We ran optPBE-vdW on CaPb2SnTe4 in #10 (remark: doubtful) and found that its mean electron effective mass is 0.14 electron masses.
When P3BrCl14 in #87 is calculated with r2SCAN+rVV10, the distance to the next valence band is 0.00 eV.
When CaPdAs2 in #63 is calculated with r²SCAN, the absorption of a small sphere in water (400 to 700 nm) is 12 μm²/μm³ and the absorption of a small sphere in water (700 to 1350 nm) is 4.9 μm²/μm³.
When Sb on As's site in Ga4SbAs3 in P-43m (in the growth that favours it most) is calculated with r2SCAN+rVV10 with HSE06 band edges, the formation energy with Fermi level at valence band top (charge 0) is 0.02 eV.
When melt-quenched amorphous Ge0.44S0.23Te0.22Se0.11 is calculated with r2SCAN with HSE06's shift (remark: a learned potential made the glass), the refractive index at 1550 nm is 3.625.
We ran PET-MAD-S 1.6 (machine-learned potential) on Te substituting for Sb in chalcopyrite ZnGeSb2 in I-42d (1 in 16) and found that its substitution energy is 0.08 eV.
When Hf3Ru4Sn in #47 is calculated with r²SCAN, the elastic constant (C44) is 139 GPa, the elastic constant (C55) is 102 GPa and the elastic constant (C66) is 101 GPa.
When SrLaInSeS3 in #62 is calculated with r2SCAN+rVV10, the volume is 24.9 Å³ per atom.
We ran r2SCAN+rVV10 on trigonal TiTe2(0001) on a rhombohedral GeTe(11-20) substrate (remark: this method failed a lab check: work of separation) and found that its work of separation is 0.318 J/m².
We ran r²SCAN on Ir2Zn2Al in I4/mmm and found that its volume is 13.5 Å³ per atom.
When NiTiF6 in R-3 (at 300 K) is calculated with r2SCAN+U, the lattice thermal conductivity is 6.3 W/(m K), the isotopically pure lattice thermal conductivity is 6.3 W/(m K), the lattice thermal conductivity in 100 nm grains is 5.0 W/(m K), the lattice thermal diffusivity is 2.3 mm²/s, the isochoric heat capacity is 2.68 MJ/(m³ K) and the heat capacity weighted anharmonic linewidth percent of frequency is 2.5.
When ferrous telluride in #194 is calculated with PBEsol+DMFT, the largest lasting moment of a d shell in the paramagnet is 2.113 μB and the largest instantaneous moment of a d shell is 2.499 μB.
When V3Br7Cl in #156 is calculated with r2SCAN+U+rVV10, the exfoliation energy is 13.9 meV/Å², the exfoliation energy is 60 meV/atom, the layer states at Fermi level is 0.59 per eV per atom and the layer step in vacuum level is 0.09 eV.
We ran r2SCAN+rVV10 on tetragonal RbAgO(100) on a rhombohedral MoS2(0001) substrate and found that its work of separation is 0.17 J/m², its shortest distance across is 3.38 Å and its interface dipole is -1.58 eV.
When Mg5Te4S in I-4m2 is calculated with r2SCAN+rVV10, the vibrational free energy (50 K) is 31 meV/atom, the vibrational free energy (100 K) is 26 meV/atom, the vibrational free energy (298 K) is -28 meV/atom, the vibrational free energy (600 K) is -169 meV/atom and the vibrational free energy (1000 K) is -415 meV/atom.
When Li7Sr2CuN4 in #44 is calculated with r²SCAN, the energy above hull is 8 meV/atom, the cohesive energy is 3.20 eV/atom and the density is 2.98 g/cm³.
We ran r²SCAN on Pd14CuIn in #38 and found that its volume is 15.0 Å³ per atom.
We ran mBEEF on Sr2CdTeO6 in #225 and found that its mean electron effective mass is 0.27 electron masses.
We ran r²SCAN on Sc6CoBi2 in #189 and found that its magnetisation is 0.18 T and its spin polarisation at Fermi level is 42 %.
We ran HSE06 on Ca2Cd2ZrSi3O12 in I41/acd and found that its calculated least direct gap is 4.20 eV.
We ran HSE06 on conduction electrons in Pr2Ti2O5S2 in #139 and found that its Seebeck coefficient at 600 K (doping 1e+18 per cm³) is -628 μV/K, its Seebeck coefficient at 600 K (doping 1e+19 per cm³) is -430 μV/K, its Seebeck coefficient at 600 K (doping 1e+20 per cm³) is -233 μV/K and its Seebeck coefficient at 600 K (doping 1e+21 per cm³) is -58 μV/K.
We ran r2SCAN with independent particles and HSE06's gap, where absorption reaches 1 per μm on ZnSn3O4 in #225 (remark: by direct transitions alone, 0.74 eV above the indirect gap) and found that its photon energy at which absorption reaches 1 per μm is 1.89 eV.
We ran r2SCAN+rVV10 on Co2CuSnGe in #187 and found that its net magnetic moment is 0.00 μB per atom.
When ordered Zr0.5Ti0.5S3 in #6 (temp. 600 K) is calculated with r2SCAN+rVV10, the lattice thermal conductivity is 3.1 W/(m K), the isotopically pure lattice thermal conductivity is 3.1 W/(m K), the lattice thermal conductivity in 100 nm grains is 2.4 W/(m K), the lattice thermal diffusivity is 1.5 mm²/s, the isochoric heat capacity is 2.02 MJ/(m³ K) and the heat capacity weighted anharmonic linewidth percent of frequency is 6.5.
We ran r²SCAN on dysprosium oxymolybdate in #15 and found that its electron mass (at 6° from c) is 4.5 m_e, its electron mass (at 6° from the normal to the bc plane) is 25 m_e and its electron mass (along b) is 39 m_e.
When CaGd4O7 in #2 is calculated with r²SCAN, the elastic constant (C45) is -0.1 GPa, the elastic constant (C46) is -0.4 GPa and the elastic constant (C56) is -9.8 GPa.
When TiSn2 in #140 is calculated with r²SCAN, the formation energy is -0.18 eV per atom.
When Ba2Bi2S5 in #12 is calculated with r2SCAN+SOC (remark: The undoped crystal's own electrons and holes change the coefficient by 10 μV/K or more up to 10¹⁸ per cm³ at 900 K, and the second set's often at heavier doping and lower temperature too. Those values hang on the gap, and on giving electrons and holes the same relaxation time. r2SCAN usually makes a gap too narrow. HSE06 gives these bands a gap of 1.28 eV), the undoped Seebeck coefficient (best conducting, 600 K) is 383 μV/K, the undoped Seebeck coefficient (best conducting, 900 K) is 345 μV/K, the undoped Seebeck coefficient (second, 600 K) is 32 μV/K, the undoped Seebeck coefficient (second, 900 K) is 43 μV/K, the undoped Seebeck coefficient (third, 600 K) is -806 μV/K and the undoped Seebeck coefficient (third, 900 K) is -563 μV/K.
When BaZrWO6 in #163 (temp. 600 K) is calculated with r²SCAN, the median free path (heat carriers) is 4.3 nm, the median speed (heat carriers) is 2.2 km/s and the median lifetime (heat carriers) is 2.2 ps.
We ran r2SCAN+rVV10 on RbMnPaS3 in #63 and found that its electrons per atom (filled shells, Rb 4p) is 6.0, its band centre from the Fermi level (filled shells, Rb 4p) is -12.23 eV, its electrons per atom (filled shells, Mn 3d) is 5.5, its band centre from the Fermi level (filled shells, Mn 3d) is -3.01 eV, its electrons per atom (filled shells, Pa 6d) is 2.7 and its electrons per atom (filled shells, Pa 5f) is 1.8.
When Pd3CuAu12 in #123 is calculated with r²SCAN, the absorption of a small sphere in water (400 to 700 nm) is 22 μm²/μm³ and the absorption of a small sphere in water (700 to 1350 nm) is 4.9 μm²/μm³.
We ran r²SCAN on zircon-type EuCrO4 and found that its net magnetic moment is 1.17 μB per atom.